Calculated properties

crystal & space group & method & result \\
\hline
Y2Sc2O & P4/mmm, No. 123 & r²SCAN+rVV10 & density 4.36 g/cm³; energy above competing phases 74 meV/atom; cohesive energy 5.23 eV/atom; states at Fermi level 1.02 per eV per atom \\
W3MoSe4S4 & P3m1, No. 156 & HSE06+SOC & undoped Seebeck coefficient with scattering by density of states (600 K) 163 μV/K; undoped Seebeck coefficient with scattering by density of states (900 K) 58 μV/K \\